NbAl (space group Pnma) was studied in PET-OMAD-S (machine-learned potential), where its formation energy per atom equals -0.24 eV per atom.
Within r2SCAN, ordered In0.75Al0.25P0.25As0.75 (space group Pmm2, no. 25) (at 2 GPa) is found to have a volume of 25.5 Å3/atom.
LaBiTe (space group Pnma, no. 62) was studied in r²SCAN+rVV10, where its G equals 33.0 GPa, its elastic modulus equals 82.7 GPa, its Poisson's ratio equals 0.25, its density ρ equals 8.04 g/cm³, its bulk modulus (K) equals 55.1 GPa and its AU equals 0.39.
Within HSE06, Rb2CuVS4 (space group Fddd, no. 70) is found to have a calculated minimum direct energy gap of 2.59 eV and a calculated energy gap including spin-orbit interaction of 2.32 eV.
C14 ScFe2 (space group P63/mmc) was studied in r2SCAN, where its average Bader volume of Sc equals 11.2 Å^3 and its average Bader volume of Fe equals 16.3 Å^3.
A sheet of monoclinic GaTe (space group C2/m) (2 layers) was studied in MACE-MPA-0+D3(BJ) (machine-learned potential), where its cleaving energy equals 0.34 J m-2.
Within r2SCAN, NaCr5S8 (space group Cm, no. 8) is found to have a TC of 114 K, a magnetic transition temperature from mean-field theory (MFT) of 195 K, a Weiss temperature of -47 K, a spin-wave bandwidth of 56 meV, a spin-wave stiffness constant D of 248 meV Å² and an exchange constant A of 1.2 pJ/m.
Within GW (G0W0 from r²SCAN), LiAuH2 (space group R-3m, no. 166) is found to have a calculated electronic band gap of 0.92 eV.